DFT results

Formula	Symmetry	Functional	B0 [GPa]
CaNi₄Ga	Cmmm, No. 65	r²SCAN	135
Pd₅In	P-62m, No. 189	MACE-MPA-0 (machine-learned potential)	142
LaScGe₂	Amm2, No. 38	GGA-PBEsol	79
GdZnAlGe₂	P3m1, No. 156	GGA-PBEsol	77